| Compound | Space group | System | Method | Result |
|---|---|---|---|---|
| MgRh2NiC | P4/mmm | - | HSE | density of states within about 0.2 eV of the Fermi level 0.082 states/eV per atom; shear modulus (Hill average) 103.4 GPa; Young's modulus (Hill average) 267.4 GPa; elastic constant C11 411.4 GPa; elastic constant C12 149.4 GPa; elastic constant C13 123.2 GPa |
| tetragonal Al5Co2Ta | I4/mmm | at 6 GPa | HISS+SOC | density of states within about 0.2 eV of the Fermi level 0.097 states/eV per atom |